DFT results

| Compound | Symmetry | Method | Result |
|---|---|---|---|
| RbCoC4O4 | C2/c | r²SCAN | electron effective mass along the b axis 6.0 m_0; electron m* at 4° relative to the c axis 14 m_0 |
| Na5BiTe4 | Immm | r2SCAN+rVV10 | m_e* along a 0.13 m_0; electron effective mass along the b axis 0.36 m_0; electron effective mass along c 28 m_0 |
| ZrS2Br12 | R-3m | r2SCAN+rVV10 | electron effective mass in the ab plane 0.31 m_0; electron effective mass along c 1.1 m_0 |
| Rb2Zn(H2P2O7)2·2H2O | P-1 | r²SCAN | effective mass m_n* for electrons 11° away from [011] 0.49 m_0; effective mass m_n* for electrons 17° away from [11−1] 0.51 m_0; effective mass m_n* for electrons 14° away from [1−10] 0.53 m_0 |